Simulation summary

## PtLa4N2Te2 (C2/m)
r2SCAN+rVV10 results
electrons per atom (filled shells, La 5d): 1.8
band centre from the valence band top (filled shells, La 5d): -2.16 eV
electrons per atom (filled shells, La 4f): 0.2
band centre from the valence band top (filled shells, La 4f): -1.15 eV
electrons per atom (filled shells, Pt 5d): 9.1
band centre from the valence band top (filled shells, Pt 5d): -2.17 eV

## SnGa7 (I4/mmm)
r2SCAN results
resistivity times mean free path along worst axis: 7.58 ×10⁻¹⁶ Ω m²

## ordered Na0.5Li0.5AlO2 (R-3m), (1,1) superlattice
TM results
hole mass (harmonic mean over directions): 2.016 m_e

## Mg2GaPN4 (Pmn21), Si on Ga's site
r2SCAN with HSE06 band edges results
unpaired electrons (charge +1): 0.00
unpaired electrons (charge 0): 1
unpaired electrons (charge -1): 0.00

## YI3 (R-3), two-dimensional (2D) nanosheet, 1L
r2SCAN+D3(BJ) results
cleavage energy: 0.17 J/m²

## Cu2AgPS4 (Pmn21), S_{i}
HSE06 results
transition level above valence band (+1/0): 0.35 eV
transition level below conduction band (+1/0): 2.07 eV
transition level above valence band (0/-2): 2.01 eV
transition level below conduction band (0/-2): 0.41 eV

## GaAgMg14 (Amm2)
r2SCAN results
reflectance (450 nm): 90 %
reflectance (550 nm): 91 %
reflectance (633 nm): 91 %
reflectance (650 nm): 91 %

## Mg2K4Cs2O5 (C2/m)
r2SCAN results
energy above hull: 63 meV/atom
cohesive energy: 3.38 eV/atom
density: 3.25 g/cm³

## Sn2Ga4Sr3 (C2/m)
r2SCAN results
field gradient Vzz (Sn): -7.91 ×10²¹ V/m²
field gradient's asymmetry (Sn): 0.03

## YCuSi2 (Cmcm)
r2SCAN results
resistivity at 300 K of a square wire 8 nm wide in r2SCAN: 37.2 μΩ cm

## Zn5AgSr2 (Cmcm)
r2SCAN results
mean Bader basin volume (Sr): 19.7 Å³
mean Bader basin volume (Ag): 31.5 Å³
mean Bader basin volume (Zn): 20.8 Å³

## Al4Rh (C2/c)
r2SCAN results
plasma frequency: 2.62 eV
rms Fermi velocity: 4.25 ×10⁵ m/s
resistivity times mean free path: 33.4 ×10⁻¹⁶ Ω m²
lowest plasma frequency: 2.48 eV
highest plasma frequency: 2.86 eV
resistivity times mean free path along best axis: 29.3 ×10⁻¹⁶ Ω m²

## AlIn2As3 (I-4m2), As_{Al}, defect formation energy minimized over growth conditions
r2SCAN+rVV10 with HSE06 band edges results
formation energy with Fermi level in mid gap: 1.22 eV

## BaYCoMnO5 (Cm)
r2SCAN+U results
quadrupole coupling size (Mn): 15.1 MHz
highest NQR line (Mn): 4.52 MHz

## TiGaO3 (P-31m)
r2SCAN results
volume: 13.4 Å³ per atom

## Cd3ZnO4 (Cmmm)
r2SCAN+SOC results
remark: The undoped crystal's own electrons and holes change the coefficient by 10 μV/K or more up to 10¹⁹ per cm³ at 300 K, up to 10²⁰ at 600 K and up to 10²⁰ at 900 K, and the second set's often at heavier doping and lower temperature too. Those values, of which some even have their sign reversed, hang on the gap, and on giving electrons and holes the same relaxation time. r2SCAN usually makes a gap too narrow. HSE06 gives these bands a gap of 0.92 eV
undoped Seebeck coefficient (300 K): -100 μV/K
undoped Seebeck coefficient (600 K): -49 μV/K
undoped Seebeck coefficient (900 K): -34 μV/K